{"compound": "rhombohedral ZnB2SiO6", "space_group": "R-3", "method": "PBEsol", "conventional cell volume (hexagonal axes) [Å³]": 246.9, "number of atoms in the cell": 30}